DFT results

## Na2ZnAlF7 weberite, positive charge carriers (holes)
HSE06+SOC results
absolute Seebeck coefficient S(T = 900 K) at doping level N = 1e+18 cm⁻³: 764 uV/K
absolute Seebeck coefficient S(T = 900 K) at doping level N = 1e+19 cm⁻³: 566 uV/K
absolute Seebeck coefficient S(T = 900 K) at doping level N = 1e+20 cm⁻³: 368 uV/K
absolute Seebeck coefficient S(T = 900 K) at doping level N = 1e+21 cm⁻³: 168 uV/K

## Sr3MgGe2O8 (space group No. 15), at 300 kelvin
r2SCAN results
phonon frequency below which 50% of the heat is carried: 57 cm⁻¹
phonon frequency below which 90% of the heat is carried: 319 cm⁻¹

## Sr4Bi2O (space group No. 107)
r2SCAN+rVV10 results
net spin moment: 0.00 μB per atom

## TmAgSn (space group No. 186)
r2SCAN+SOC results
remark: The undoped crystal's own electrons and holes change the coefficient by 10 μV/K or more up to 10²⁰ per cm³ at 300 K, up to 10²¹ at 600 K and up to 10²¹ at 900 K, and the second set's often at heavier doping and lower temperature too. Those values, of which some even have their sign reversed, hang on the overlap, and on giving electrons and holes the same relaxation time. r2SCAN can close a real gap. In the DFT code and without spin-orbit coupling, HSE06 gives these bands no gap
S_undoped(300 K) with DOS scattering: 3 uV/K
S_undoped(600 K) with DOS scattering: 5 uV/K
S_undoped(900 K) with DOS scattering: 6 uV/K